Within r2SCAN+rVV10, NaTl<sub>3</sub>Se<sub>2</sub> (space group No. 12) is found to have a V<sub>zz</sub>(Na) of -0.33 ×10²¹ V/m², an EFG asymmetry parameter η at the Na site of 1, a magnitude of the Na quadrupole coupling constant of 0.840 MHz and a highest zero-field quadrupole resonance frequency of the Na nuclei of 0.485 MHz.
YAgSnS<sub>3</sub> (space group No. 62) was studied in r2SCAN meta-GGA, where its V<sub>zz</sub>(Ag) equals -16.7 ×10²¹ V/m², its EFG asymmetry parameter η at the Ag site equals 0.19, its V<sub>zz</sub>(Y) equals 7.57 ×10²¹ V/m², its EFG asymmetry parameter η at the Y site equals 0.75, its V<sub>zz</sub>(Sn) equals -14.8 ×10²¹ V/m² and its EFG asymmetry parameter η at the Sn site equals 0.36.
Within r2SCAN meta-GGA, Ba2YPtO6 (space group Fm-3m) is found to have a V<sub>zz</sub>(Ba) of 0.00 ×10²¹ V/m², a V<sub>zz</sub>(Y) of 0.00 ×10²¹ V/m², a V<sub>zz</sub>(Pt) of 0.00 ×10²¹ V/m², a V<sub>zz</sub>(O) of 9.80 ×10²¹ V/m², an EFG asymmetry parameter η at the O site of 0.00 and a magnitude of the O quadrupole coupling constant of 6.07 MHz.
Within r2SCAN+rVV10, C<sub>4</sub>H<sub>8</sub>CaO<sub>10</sub>P<sub>2</sub> (space group No. 13) is found to have a V<sub>zz</sub>(Ca) of -2.79 ×10²¹ V/m², an EFG asymmetry parameter η at the Ca site of 0.51, a magnitude of the Ca quadrupole coupling constant of 2.75 MHz, a highest zero-field quadrupole resonance frequency of the Ca nuclei of 0.573 MHz, a V<sub>zz</sub>(P) of 4.04 ×10²¹ V/m² and an EFG asymmetry parameter η at the P site of 0.12.
Within r2SCAN meta-GGA, TiCrAs<sub>2</sub> (space group No. 164) is found to have a V<sub>zz</sub>(Ti) of -3.31 ×10²¹ V/m², an EFG asymmetry parameter η at the Ti site of 0.14, a magnitude of the Ti quadrupole coupling constant of 19.8 MHz, a highest zero-field quadrupole resonance frequency of the Ti nuclei of 4.22 MHz, a V<sub>zz</sub>(Cr) of -1.98 ×10²¹ V/m² and an EFG asymmetry parameter η at the Cr site of 0.49.
Within r2SCAN+rVV10, Rb6BrCl5 (space group C2/m) is found to have a V<sub>zz</sub>(Br) of -0.174 ×10²¹ V/m², an EFG asymmetry parameter η at the Br site of 0.10, a magnitude of the Br quadrupole coupling constant of 1.30 MHz and a highest zero-field quadrupole resonance frequency of the Br nuclei of 0.649 MHz.
La<sub>3</sub>ScP<sub>5</sub> (space group No. 193) was studied in r2SCAN meta-GGA, where its V<sub>zz</sub>(La) equals 5.94 ×10²¹ V/m², its EFG asymmetry parameter η at the La site equals 0.78, its magnitude of the La quadrupole coupling constant equals 29.6 MHz, its highest zero-field quadrupole resonance frequency of the La nuclei equals 5.92 MHz, its V<sub>zz</sub>(Sc) equals -0.14 ×10²¹ V/m² and its EFG asymmetry parameter η at the Sc site equals 0.00.
Within r2SCAN meta-GGA, Zr<sub>5</sub>InSb<sub>2</sub> (space group No. 140) is found to have a V<sub>zz</sub>(In) of 7.89 ×10²¹ V/m², an EFG asymmetry parameter η at the In site of 0.00, a magnitude of the In quadrupole coupling constant of 147 MHz, a highest zero-field quadrupole resonance frequency of the In nuclei of 24.5 MHz, a V<sub>zz</sub>(Sb) of 12.4 ×10²¹ V/m² and an EFG asymmetry parameter η at the Sb site of 0.72.
SrCu<sub>5</sub>Ga<sub>2</sub> (space group No. 71) was studied in r2SCAN meta-GGA, where its V<sub>zz</sub>(Sr) equals -4.26 ×10²¹ V/m², its EFG asymmetry parameter η at the Sr site equals 0.07, its magnitude of the Sr quadrupole coupling constant equals 31.5 MHz, its highest zero-field quadrupole resonance frequency of the Sr nuclei equals 5.24 MHz, its V<sub>zz</sub>(Ga) equals -6.23 ×10²¹ V/m² and its EFG asymmetry parameter η at the Ga site equals 0.43.
Within r2SCAN meta-GGA, ZrPd<sub>8</sub>Al<sub>2</sub> (space group No. 12) is found to have a V<sub>zz</sub>(Zr) of -1.05 ×10²¹ V/m², an EFG asymmetry parameter η at the Zr site of 0.56, a magnitude of the Zr quadrupole coupling constant of 4.46 MHz, a highest zero-field quadrupole resonance frequency of the Zr nuclei of 1.27 MHz, a V<sub>zz</sub>(Al) of -1.13 ×10²¹ V/m² and an EFG asymmetry parameter η at the Al site of 0.95.
Li<sub>4</sub>Pt<sub>2</sub>AlGe (space group No. 115) was studied in r2SCAN meta-GGA, where its V<sub>zz</sub>(Al) equals -0.13 ×10²¹ V/m², its EFG asymmetry parameter η at the Al site equals 0.00, its magnitude of the Al quadrupole coupling constant equals 0.447 MHz, its highest zero-field quadrupole resonance frequency of the Al nuclei equals 0.134 MHz, its V<sub>zz</sub>(Ge) equals 1.20 ×10²¹ V/m² and its EFG asymmetry parameter η at the Ge site equals 0.00.
Within r2SCAN meta-GGA, Ni<sub>7</sub>Rh<sub>2</sub>Pd (space group No. 2) is found to have a V<sub>zz</sub>(Rh) of 0.78 ×10²¹ V/m², an EFG asymmetry parameter η at the Rh site of 0.96, a V<sub>zz</sub>(Pd) of 0.74 ×10²¹ V/m², an EFG asymmetry parameter η at the Pd site of 0.49, a magnitude of the Pd quadrupole coupling constant of 11.8 MHz and a highest zero-field quadrupole resonance frequency of the Pd nuclei of 3.40 MHz.
Within r2SCAN meta-GGA, SrCu<sub>7</sub>Zn<sub>5</sub> (space group No. 44) is found to have a V<sub>zz</sub>(Sr) of 3.59 ×10²¹ V/m², an EFG asymmetry parameter η at the Sr site of 0.14, a magnitude of the Sr quadrupole coupling constant of 26.5 MHz and a highest zero-field quadrupole resonance frequency of the Sr nuclei of 4.41 MHz.
Within r2SCAN meta-GGA, BaFe<sub>2</sub>GeN<sub>2</sub> (space group No. 11) is found to have a V<sub>zz</sub>(Ge) of 9.46 ×10²¹ V/m², an EFG asymmetry parameter η at the Ge site of 0.96, a magnitude of the Ge quadrupole coupling constant of 44.8 MHz and a highest zero-field quadrupole resonance frequency of the Ge nuclei of 6.87 MHz.
Within r2SCAN meta-GGA, Ca<sub>3</sub>Pd<sub>8</sub>Zn (space group No. 160) is found to have a V<sub>zz</sub>(Zn) of -1.92 ×10²¹ V/m², an EFG asymmetry parameter η at the Zn site of 0.00, a magnitude of the Zn quadrupole coupling constant of 5.67 MHz and a highest zero-field quadrupole resonance frequency of the Zn nuclei of 1.70 MHz.
Within r2SCAN meta-GGA, Zr<sub>4</sub>Ni (space group No. 12) is found to have a V<sub>zz</sub>(Ni) of -1.39 ×10²¹ V/m², an EFG asymmetry parameter η at the Ni site of 0.09, a magnitude of the Ni quadrupole coupling constant of 5.44 MHz and a highest zero-field quadrupole resonance frequency of the Ni nuclei of 2.72 MHz.
Within r2SCAN meta-GGA, LiMg<sub>4</sub>Fe<sub>2</sub>H<sub>13</sub> (space group No. 194) is found to have a V<sub>zz</sub>(Li) of -0.28 ×10²¹ V/m², an EFG asymmetry parameter η at the Li site of 0.00, a magnitude of the Li quadrupole coupling constant of 0.267 MHz, a highest zero-field quadrupole resonance frequency of the Li nuclei of 0.133 MHz, a V<sub>zz</sub>(Fe) of 0.25 ×10²¹ V/m² and an EFG asymmetry parameter η at the Fe site of 0.00.
Within r2SCAN meta-GGA, Na2Li3CuO4 (space group C2/m) is found to have a V<sub>zz</sub>(Na) of -2.32 ×10²¹ V/m², an EFG asymmetry parameter η at the Na site of 0.32, a magnitude of the Na quadrupole coupling constant of 5.82 MHz, a highest zero-field quadrupole resonance frequency of the Na nuclei of 2.96 MHz, a V<sub>zz</sub>(Cu) of -7.90 ×10²¹ V/m² and an EFG asymmetry parameter η at the Cu site of 0.03.
Within r2SCAN meta-GGA, In<sub>9</sub>Sn<sub>2</sub>Bi (space group No. 123) is found to have a V<sub>zz</sub>(Bi) of 9.20 ×10²¹ V/m², an EFG asymmetry parameter η at the Bi site of 0.00, a magnitude of the Bi quadrupole coupling constant of 93.8 MHz and a highest zero-field quadrupole resonance frequency of the Bi nuclei of 15.6 MHz.
olivine Yb<sub>2</sub>ZnS<sub>4</sub> was studied in r2SCAN meta-GGA, where its V<sub>zz</sub>(Zn) equals -1.46 ×10²¹ V/m², its EFG asymmetry parameter η at the Zn site equals 0.92, its magnitude of the Zn quadrupole coupling constant equals 4.32 MHz and its highest zero-field quadrupole resonance frequency of the Zn nuclei equals 1.16 MHz.
LaZnAsSe (space group R-3m) was studied in r2SCAN+rVV10, where its V<sub>zz</sub>(La) equals 6.02 ×10²¹ V/m², its EFG asymmetry parameter η at the La site equals 0.00, its magnitude of the La quadrupole coupling constant equals 30.0 MHz, its highest zero-field quadrupole resonance frequency of the La nuclei equals 6.42 MHz, its V<sub>zz</sub>(Zn) equals -0.97 ×10²¹ V/m² and its EFG asymmetry parameter η at the Zn site equals 0.00.
Cs<sub>5</sub>K<sub>3</sub>I<sub>8</sub> (space group No. 166) was studied in r2SCAN+rVV10, where its V<sub>zz</sub>(K) equals 0.30 ×10²¹ V/m², its EFG asymmetry parameter η at the K site equals 0.94, its magnitude of the K quadrupole coupling constant equals 0.444 MHz and its highest zero-field quadrupole resonance frequency of the K nuclei equals 0.252 MHz.
In<sub>3</sub>Si<sub>23</sub> (space group No. 223) was studied in r2SCAN meta-GGA, where its V<sub>zz</sub>(In) equals -1.24 ×10²¹ V/m², its EFG asymmetry parameter η at the In site equals 0.00, its magnitude of the In quadrupole coupling constant equals 23.2 MHz and its highest zero-field quadrupole resonance frequency of the In nuclei equals 3.86 MHz.
Mg<sub>4</sub>Rh<sub>2</sub>GeSi (space group No. 187) was studied in r2SCAN meta-GGA, where its V<sub>zz</sub>(Ge) equals 17.6 ×10²¹ V/m², its EFG asymmetry parameter η at the Ge site equals 0.00, its magnitude of the Ge quadrupole coupling constant equals 83.2 MHz, its highest zero-field quadrupole resonance frequency of the Ge nuclei equals 13.9 MHz, its V<sub>zz</sub>(Si) equals 6.68 ×10²¹ V/m² and its EFG asymmetry parameter η at the Si site equals 0.00.
Within r2SCAN+U, lithium copper fluorosulfate (space group No. 15) is found to have a V<sub>zz</sub>(Li) of 0.086 ×10²¹ V/m², an EFG asymmetry parameter η at the Li site of 0.36, a magnitude of the Li quadrupole coupling constant of 0.084 MHz, a highest zero-field quadrupole resonance frequency of the Li nuclei of 0.043 MHz, a V<sub>zz</sub>(Cu) of -19.8 ×10²¹ V/m² and an EFG asymmetry parameter η at the Cu site of 0.26.
Within r2SCAN meta-GGA, Ti<sub>2</sub>Pt<sub>2</sub>Au (space group No. 127) is found to have a V<sub>zz</sub>(Ti) of -4.01 ×10²¹ V/m², an EFG asymmetry parameter η at the Ti site of 0.90, a magnitude of the Ti quadrupole coupling constant of 24.0 MHz and a highest zero-field quadrupole resonance frequency of the Ti nuclei of 4.69 MHz.
Ca<sub>2</sub>SiN<sub>2</sub> (space group No. 64) was studied in r2SCAN meta-GGA, where its V<sub>zz</sub>(Si) equals 7.32 ×10²¹ V/m² and its EFG asymmetry parameter η at the Si site equals 0.30.
C<sub>15</sub>H<sub>20</sub>O<sub>4</sub>S (space group No. 2) was studied in r2SCAN+rVV10, where its V<sub>zz</sub>(S) equals -2.73 ×10²¹ V/m², its EFG asymmetry parameter η at the S site equals 0.78, its magnitude of the S quadrupole coupling constant equals 4.59 MHz and its highest zero-field quadrupole resonance frequency of the S nuclei equals 2.51 MHz.
Ca<sub>3</sub>Pa<sub>2</sub>MgAs<sub>6</sub> (space group No. 12) was studied in r2SCAN+rVV10, where its V<sub>zz</sub>(Pa) equals 5.20 ×10²¹ V/m², its EFG asymmetry parameter η at the Pa site equals 0.19, its V<sub>zz</sub>(Mg) equals 0.136 ×10²¹ V/m², its EFG asymmetry parameter η at the Mg site equals 0.25, its magnitude of the Mg quadrupole coupling constant equals 0.655 MHz and its highest zero-field quadrupole resonance frequency of the Mg nuclei equals 0.194 MHz.
RhZn<sub>2</sub>Ge (space group No. 194) was studied in r2SCAN meta-GGA, where its V<sub>zz</sub>(Rh) equals -2.79 ×10²¹ V/m², its EFG asymmetry parameter η at the Rh site equals 0.00, its V<sub>zz</sub>(Zn) equals -2.35 ×10²¹ V/m², its EFG asymmetry parameter η at the Zn site equals 0.00, its magnitude of the Zn quadrupole coupling constant equals 6.93 MHz and its highest zero-field quadrupole resonance frequency of the Zn nuclei equals 2.08 MHz.
Within r2SCAN meta-GGA, La3Cu4Zn4 (space group Immm) is found to have a V<sub>zz</sub>(Zn) of -2.92 ×10²¹ V/m², an EFG asymmetry parameter η at the Zn site of 0.59, a magnitude of the Zn quadrupole coupling constant of 8.61 MHz and a highest zero-field quadrupole resonance frequency of the Zn nuclei of 2.44 MHz.
Ba<sub>3</sub>Th<sub>2</sub>UN<sub>6</sub> (space group No. 12) was studied in r2SCAN meta-GGA, where its V<sub>zz</sub>(Th) equals 54.6 ×10²¹ V/m², its EFG asymmetry parameter η at the Th site equals 0.01, its magnitude of the Th quadrupole coupling constant equals 4106 MHz and its highest zero-field quadrupole resonance frequency of the Th nuclei equals 1232 MHz.